Calculated properties

PET-OMat-S (machine-learned potential) predicts that Cd2HgS2Te in Imm2 (+3% biaxial strain in the (010) plane, other dimensions held) has a lowest optical phonon at the zone centre (negative if imaginary) of 29.50 cm⁻¹.